Simulation summary

According to r2SCAN+rVV10 with HSE06 band edges, the rhombohedral indium borate (10-14)/cubic carbon(100) heterojunction has a VBO (InBO3 relative to C) of -2.34 eV and a CBO (InBO3 relative to C) of -2.88 eV.

At the HSE06 level, CaCrCoC2 [I-4m2] (up-up-down spin configuration) (remark: doubtful: it includes the strain energy of another functional's geometry) shows an energy relative to the ferromagnetically initialized state of 19.67 meV per Cr atom.